PBEsol predicts that Ni3Co4Ge2 (P-3m1, no. 164) (remark: another spin order may be lower) has a net magnetic moment of 4.54 μB per formula unit.
r2SCAN predicts that Zn4GeSiS4 (R3m, no. 160) has a magnetic moment of 0.00 μB/formula unit.
PBE gives Ba2TiRuO6 (P4/mmm, no. 123) (remark: another spin order may be lower) a net moment of 0.72 μB/formula unit.
r2SCAN gives PrNi2AlSi2 (Cmmm, no. 65) (remark: 4f moments left out) a net magnetic moment of 0.00 μB per formula unit.
r2SCAN gives CaMn2GeN4 (Pc, no. 7) a total magnetic moment per formula unit of 0.00 μB.
HSE06 gives MnFe2Si (Fm-3m, no. 225) (remark: doubtful: the run may have ended in a false, metastable or unconverged electronic or spin state; other calculations of this phase find no net moment) a total magnetic moment of 7.69 μB per formula unit.
r2SCAN+rVV10 predicts that TiV3Te8 (R-3m) has a total spin moment of 4.17 μB/formula unit.
vdW-DF-C09 gives Fe2RhCo (P4/mmm, no. 123) a magnetic moment of 8.51 μB/formula unit.
r2SCAN predicts that Y2Fe (Pnma, no. 62) has a total spin moment of 0.00 μB/formula unit.
r2SCAN+U+rVV10 gives TlMnGe2Br8 (P-1, no. 2) a net magnetic moment per f.u. of 4.00 μB.
r2SCAN predicts that LaBiAl2O6 (Cmc21, no. 36) has a net moment per formula unit of 0.00 μB.
LDA+SOC gives NaCeSe2 (R-3m, no. 166) a total spin moment of 0.94 μB per formula unit.
PBE gives BaGa2Si2 (I4/mmm) a net magnetic moment of 0.00 μB/formula unit.
PBEsol+SOC predicts that Mn3Sn (Fm-3m, no. 225) (remark: not the ground state) has a net moment of 9.57 μB/formula unit.
r2SCAN predicts that La2YCoSn (P4/mmm, no. 123) has a magnetic moment of 0.00 μB per formula unit.
PBEsol gives CdCrTe2 (Cm, no. 8) (remark: not the ground state) a total magnetization of 0.00 μB per formula unit.
r2SCAN+U gives CaMnMo2O8 (I-4m2, no. 119) a total magnetic moment per formula unit of 0.00 μB.
r2SCAN+rVV10 predicts that NaSmS2 (R-3m, no. 166) (remark: 4f moments left out) has a total spin moment of 0.00 μB per formula unit.
r2SCAN gives full-Heusler Co2FeSi a magnetic moment per formula unit of 5.99 μB.
r2SCANh gives SrTe2 (I4/mcm) a total magnetization of 0.00 μB per formula unit.
r2SCAN+U gives Cs3Co2O5 (P21, no. 4) a magnetic moment of 0.00 μB per formula unit.
r2SCAN+U gives Li2NiFe2O5 (C2/m, no. 12) a magnetic moment of 10.0 μB per formula unit.
r2SCAN+U gives CuFe3(PO4)4 (Pm, no. 6) a net moment of 3.00 μB/formula unit.
r2SCAN gives AlSiO3 (P-31m, no. 162) a total spin moment of 0.00 μB per formula unit.
r2SCAN predicts that Y2Ir2Ga (C2/c, no. 15) has a net moment of 0.00 μB/formula unit.
r2SCAN predicts that Pd6Ag3Sb (P21/m, no. 11) has a magnetic moment per formula unit of 0.00 μB.
r2SCAN predicts that PbCuF4 (C2/m, no. 12) (remark: another spin order may be lower) has a total magnetization of 1.00 μB per formula unit.
r2SCANh predicts that PbMg8Cd7O16 (P-1) has a net magnetic moment per f.u. of 0.00 μB.
r2SCAN gives Hf(AsO4)Cl (P-1, no. 2) a magnetic moment of 0.00 μB/formula unit.
r2SCAN predicts that YRuSn2 (Cmcm) has a total spin moment of 0.00 μB/formula unit.
r2SCAN gives Ni5Pt3 (P2/m, no. 10) a total spin moment per formula unit of 5.21 μB.
mBJ predicts that NiSnI6 (R3, no. 146) (remark: another spin order may be lower) has a total magnetization of 2.0 μB per formula unit.